formula, symmetry, functional, bulk modulus [GPa], measured
CaPt7Sb2P2, I4/mmm, DFT (r2SCAN), 143, -
Sr5ZnGa4, P4/mmm, DFT (r2SCAN), 32, -
ordered YSb0.25As0.75, Cmmm, r2SCAN+rVV10, 78, -
Pb4P2IBr, P2/m, PET-MAD-S 1.6 (machine-learned potential), 38, -
Gd3CuSiS7, P63, DFT (r2SCAN), 73, -
Mg4ZrAg, P4/mmm, DFT (r2SCAN), 57, -
HfZr2SiO8, I-42m, DFT (PBEsol), 229, -
Cu2NiMn3O8, Cm, r2SCAN+U, 168, -
Y2Co2GeSiC, Cm, DFT (r2SCAN), 122, -
C4H24B2MgN4, P21212, r2SCAN+rVV10, 16, -
SmNiB4, I4/mmm, DFT (r2SCAN), 194, -
Y3ScGa2, Ibam, DFT (r2SCAN), 60, -
Y2ScAlN4, Pmmm, MACE-MPA-0+D3(BJ) (machine-learned potential), 189, -
BaSrTa2O6, P4/mmm, MACE-MPA-0 (machine-learned potential), 171, -
CaCdO2, R-3m, r2SCAN+rVV10, 135, -
TaW2Mo, Imm2, EAM (force field), 260, -
Li14Zn12N13, P1, DFT (r2SCAN), 123, -
MnCr2Se6, C2/m, r2SCAN+rVV10, 46, -
C16H10N4, C2, r2SCAN+rVV10, 15, -
NbRh4Zn3, P4/mmm, DFT (r2SCAN), 210, -
Cd2SnSiP4, I-4, DFT (PBEsol), 73, -
Mg4Pd3AuAl2, C2, DFT (PBEsol), 91, -
B1 CaO, -, DFT (r2SCAN), 117, "bulk modulus = 112.5 GPa (rock salt, single crystal, 298 K, adiabatic, ultrasonic pulse)"
NbNiB2, Pnma, DFT (r2SCAN), 286, -